Cs2HfBr5I in I4mm, -2% uniaxial strain along [110] by GGA-PBEsol → lowest zone-center optical phonon frequency (negative if imaginary) 18.69 cm-1, ⟨ε_∞⟩ 3.681, zero-frequency electronic refractive index (directional average) 1.919
MnFeCo3Pt3 in P4mm by MACE-MPA-0 (machine-learned potential) → lowest zone-center optical phonon frequency (negative if imaginary) 88.72 cm-1
ScYO₂ in R3̄m, 12 GPa by GGA-PBEsol → lowest zone-center optical phonon frequency (negative if imaginary) 134.2 cm-1
Ta8SiGe3 in P422 by r²SCAN → lowest zone-center optical phonon frequency (negative if imaginary) 85.87 cm-1
TaGeP in P4/nmm by HISS → lowest zone-center optical phonon frequency (negative if imaginary) 87.96 cm-1
GaAg₃Ca in I4mm by GGA-PBEsol → lowest zone-center optical phonon frequency (negative if imaginary) 85.73 cm-1
BiScSb₂Se₂Te₄ in Pm, (010) in-plane biaxial strain of +1.5%, no out-of-plane cell relaxation by rVV10 → lowest zone-center optical phonon frequency (negative if imaginary) 36.03 cm-1
Hf₂Si in I4/mcm by SevenNet-l3i5 (machine-learned potential) → lowest zone-center optical phonon frequency (negative if imaginary) 63.59 cm-1
GaRu₃NbTi in Amm2, +3% uniaxial deformation along [001], cell otherwise fixed by r²SCAN → lowest zone-center optical phonon frequency (negative if imaginary) 117.1 cm-1
PtNaO₆I in P312 by GGA-PBEsol → lowest zone-center optical phonon frequency (negative if imaginary) 151.2 cm-1, ⟨ε_∞⟩ 4.727, zero-frequency electronic refractive index (directional average) 2.174, n_e − n_o -0.724
anti-CdI2-type Ti₂O, +3% [112̄0]/[11̄00] shear strain by HSE → lowest zone-center optical phonon frequency (negative if imaginary) 175.4 cm-1
RbKZn2As2 in P-3m1 by GGA-PBEsol → lowest zone-center optical phonon frequency (negative if imaginary) 46.14 cm-1
Ti₄HfS₁₀ in C2/m, (001) in-plane biaxial strain of +1.6%, no out-of-plane cell relaxation by rVV10 → lowest zone-center optical phonon frequency (negative if imaginary) -89.47 cm-1
HfSrO₃ in Cmcm by GGA-PBEsol → lowest zone-center optical phonon frequency (negative if imaginary) -79.14 cm-1, ⟨ε_∞⟩ 4.479, zero-frequency electronic refractive index (directional average) 2.116
PbSiO₃ in Pm3̄m by LDA → lowest zone-center optical phonon frequency (negative if imaginary) 142.3 cm-1
BiSCl in P3m1 by LDA → lowest zone-center optical phonon frequency (negative if imaginary) 114.0 cm-1